Simulation summary

## Au2Si2Y5 (Cmce)
r2SCAN meta-GGA results
plasma frequency ωp: 2.18 eV
r.m.s. Fermi speed: 2.51 ×10⁵ m/s
electrical resistivity times electron MFP: 28.7 ×10⁻¹⁶ Ω m²
lowest plasma frequency ωp: 1.37 eV
highest plasma frequency ωp in any direction: 2.71 eV
ρ0λ along the best axis: 19.2 ×10⁻¹⁶ Ω m²

## orthorhombic GaLaO3, gallium interstitial, in the growth limit that most favours this defect
r2SCAN with HSE06 band edges results
remark: further charges may be stable
E_f(q = +3, EF = E_VBM): -3.40 eV
E_f(q = +2, EF = E_VBM): 0.10 eV
E_f(q = +1, EF = E_VBM): 3.54 eV

## FeRuScTi (F-43m)
MACE-MPA-0 (machine-learned potential) results
polycrystalline P-wave velocity: 6.076 km s⁻¹
polycrystalline transverse sound velocity: 3.226 km s⁻¹
θD from elastic constants: 434.9 K

## SiO2 (Ibam), holes
r2SCAN + SOC results
maximum S²σ/τ at room temperature: 20 ×10¹⁰ W/(m K² s)
maximum S²σ/τ at 600 K: 27 ×10¹⁰ W/(m K² s)
maximum S²σ/τ at 900 K: 27 ×10¹⁰ W/(m K² s)

## Ca6SnZn2 (Immm)
r2SCAN meta-GGA results
(ρλ)_max (worst transport axis): 54.1 ×10⁻¹⁶ Ω m²

## D019 Fe3Ga (P63/mmc)
r2SCAN + SOC results
MCA energy: -0.056 meV per magnetic atom
magnetic polarization J (spin only): 1.78 T

## Sr3SiP4 (Pnma), at 600 K
r2SCAN meta-GGA results
median mean free path of heat carriers: 16 nm
thermal-conductivity-weighted median phonon group velocity: 2.6 km s⁻¹
median heat-carrier lifetime: 4.9 ps

## Te4Ti3 (R-3), ε_biax = -2% in the (0001) plane
r2SCAN meta-GGA results
calculated energy gap: 0.00 eV